InBPSb (P3m1) by SevenNet-0 (machine-learned potential) => unit cell volume 88.18 Å³, number of formula units Z 1
intermetallic Co3Ni (No. 166) by r2SCAN => unit cell volume (hexagonal axes, 12 atoms) 128.3 Å³, volume per atom 10.69 Å³
intermetallic CoNi2 (No. 63) by r2SCAN => unit cell volume (Z = 4) 127.1 Å³, volume per atom 10.59 Å³
RuIrGe2 (P4/mmm) by r2SCAN => unit cell volume (4 atoms) 56.30 Å³, volume per atom 14.07 Å³